Simulation summary

| Formula | Space group | Method | Result |
|---|---|---|---|
| LaCu3Al5 | Cmcm | r²SCAN | La-5d N(E_F) per eV per La atom 0.51; La-4f N(E_F) per eV per La atom 0.068; Cu-3d N(E_F) per eV per Cu atom 0.037; Al-3p N(E_F) per eV per Al atom 0.16 |
| Ce2Ir3Be | R-3m | r²SCAN | Ce-5d N(E_F) per eV per Ce atom 0.34; Ce-4f N(E_F) per eV per Ce atom 1.54; Ir-5d N(E_F) per eV per Ir atom 0.18 |
| Ba2MnTaS6 | Fm-3m | r²SCAN | Ba-5d N(E_F) per eV per Ba atom 0.034; Mn-3d N(E_F) per eV per Mn atom 0.39; Ta-5d N(E_F) per eV per Ta atom 0.084; S-3p N(E_F) per eV per S atom 0.46 |
| BaPd8O16 | Pc | r²SCAN | Ba-5d N(E_F) per eV per Ba atom 0.065; Pd-4d N(E_F) per eV per Pd atom 0.48; O-2p N(E_F) per eV per O atom 0.21 |
| Sc4PdAgZn2 | R-3m | r²SCAN | Sc-3d N(E_F) per eV per Sc atom 0.82; Pd-4d N(E_F) per eV per Pd atom 0.19; Ag-4d N(E_F) per eV per Ag atom 0.080; Zn-3d N(E_F) per eV per Zn atom 0.011 |
| NiTi3Te6 | R-3 | r²SCAN | Ni-3d N(E_F) per eV per Ni atom 0.59; Ti-3d N(E_F) per eV per Ti atom 0.87; Te-5s N(E_F) per eV per Te atom 0.012; Te-5p N(E_F) per eV per Te atom 0.16 |
| La2CuZnAs2O2 | P-4m2 | r²SCAN | La-5d N(E_F) per eV per La atom 0.068; La-4f N(E_F) per eV per La atom 0.029; Cu-3d N(E_F) per eV per Cu atom 0.34; Zn-3d N(E_F) per eV per Zn atom 0.024; As-4s N(E_F) per eV per As atom 0.008; As-4p N(E_F) per eV per As atom 0.67 |
| SrPdGe | I4_1md | r²SCAN | Sr-4d N(E_F) per eV per Sr atom 0.29; Pd-4d N(E_F) per eV per Pd atom 0.25; Ge-4s N(E_F) per eV per Ge atom 0.027; Ge-4p N(E_F) per eV per Ge atom 0.62 |